## Cu (100)/ML MoS2 contact
r2SCAN+rVV10 with HSE06 band edges results
remark: this method failed a lab check: a barrier's change between two contacts, against spectra
Φ_Bn: 0.558 eV
Φ_Bp: 1.52 eV

## TiN (100)/BaBr2 (001) contact, lattice match 2
r2SCAN+rVV10 with HSE06 band edges results
remark: this method failed a lab check: a barrier's change between two metals on one substrate
Φ_Bn: 1.50 eV
Φ_Bp: 3.69 eV

## Immm Nb3B4(001) on Pca21 ZrO2(100)
r2SCAN+rVV10 with HSE06 band edges results
remark: this method failed a lab check: a barrier's change between two metals on one substrate
Φ_Bn: 1.58 eV
Φ_Bp: 3.92 eV

## V3Sn (100)/Sb2S3 (100) contact
r2SCAN+rVV10 with HSE06 band edges results
remark: this method failed a lab check: a barrier's change between two metals on one substrate
Φ_Bn: 0.71 eV
Φ_Bp: 1.08 eV

## NiAl (110) in contact with rock salt-type NaCl (001)
r2SCAN+rVV10 with HSE06 band edges results
Φ_Bn: 3.60 eV

## NbC/β-Ga2O3 (001) Schottky contact
r2SCAN with HSE06 band edges results
remark: this method failed its lab check
Φ_Bn: 0.15 eV
Φ_Bp: 4.03 eV

## Mo (110) in contact with SrO-ended cubic perovskite-type SrTiO3 (001)
r2SCAN+rVV10 with HSE06 band edges results
Φ_Bn: 0.129 eV

## SrSi on GaN(0001)
r2SCAN with HSE06 band edges results
remark: this method failed its lab check
Φ_Bn: 0.53 eV
Φ_Bp: 2.62 eV

## HfC/AlN (10-10) Schottky contact
r2SCAN with HSE06 band edges results
remark: this method failed its lab check
Φ_Bn: 2.18 eV
Φ_Bp: 3.42 eV

## Ca2In/GaN (10-10) Schottky contact
r2SCAN with HSE06 band edges results
remark: this method failed its lab check
Φ_Bn: 1.24 eV
Φ_Bp: 1.91 eV

## junction of (131)-oriented C49-TiSi2 with Si(111)
HSE06 results
remark: an idealized interface; the same calculation in r2SCAN failed its lab check
electron Schottky barrier height: 0.89 eV
Φ_Bp: 0.26 eV

## Pm-3m SrHg(110) on Fm-3m SrF2(110), fit 2
r2SCAN+rVV10 with HSE06 band edges results
remark: this method failed a lab check: a barrier's change between two metals on one substrate
Φ_Bn: 1.16 eV
Φ_Bp: 7.91 eV

## interfacial La_Ni in NiSi(101)/Si(111), 1.95·10¹⁴ at./cm²
r2SCAN results
remark: another sort of site lies lower; a lone dopant may differ; an idealized interface; this method failed its lab check
electron Schottky barrier height: 0.07 eV
Φ_Bp: 0.71 eV

## LiPd (0001)/Ge2Sb2Te5 (0001) contact
r2SCAN+rVV10 with HSE06 band edges results
remark: this method failed a lab check: a barrier's change between two metals on one substrate
Φ_Bn: 0.28 eV
Φ_Bp: 0.05 eV

## Sb/O-terminated diamond (001) Schottky contact
r2SCAN with HSE06 band edges results
remark: this method failed its lab check
Φ_Bn: 2.67 eV
Φ_Bp: 2.63 eV

## LaS/InP (001) Schottky contact
r2SCAN with HSE06 band edges results
remark: this method failed its lab check
Φ_Bn: 0.75 eV
Φ_Bp: 0.58 eV